First-principles data

1. zeta-C3Nb4: r²SCAN magnetic moment 0.00 μB/formula unit
2. LiNbO3-type FeO3Ti: PBEsol+SOC magnetic moment 0.00 μB/formula unit
3. Co4Ga5Rh [P4/mmm]: HSE (remark: other calculations of this phase find no net moment) magnetic moment 3.36 μB/formula unit
4. MnNi5P [P4/mmm]: r²SCAN magnetic moment 4.49 μB/formula unit
5. H2CoO2 [P-3m1]: rev-vdW-DF2 (remark: other calculations of this phase find no net moment) magnetic moment 3.0 μB/formula unit
6. Co6NiRu [P4/mmm]: AM05 (remark: another spin order may be lower) magnetic moment 10.17 μB/formula unit
7. FeO4Sb [P2/c]: r²SCANh magnetic moment 0.00 μB/formula unit
8. Co4Rh3 [Imm2]: r²SCAN (remark: another spin order may be lower) magnetic moment 10.75 μB/formula unit
9. O9P2Sb2Tl2 [Cm]: r²SCAN magnetic moment 0.00 μB/formula unit
10. Sc5Th2Zr3C3N7 [Cm]: r²SCAN magnetic moment 0.00 μB/formula unit
11. CoNiCd2 [P4/mmm]: r²SCAN+rVV10 (remark: doubtful; another spin order may be lower) magnetic moment 1.52 μB/formula unit
12. Be4Ge2Sc3 [P-3m1]: r²SCAN magnetic moment 0.00 μB/formula unit
13. Br3H4NNi [P63]: r²SCAN (remark: another spin order may be lower) magnetic moment 2.00 μB/formula unit
14. Be11B2C5 [P3m1]: r²SCAN+rVV10 magnetic moment 0.00 μB/formula unit
15. Al2SSe [R3m]: optB88-vdW magnetic moment 0.00 μB/formula unit
16. GaInLi2S4 [P21]: r²SCAN magnetic moment 0.00 μB/formula unit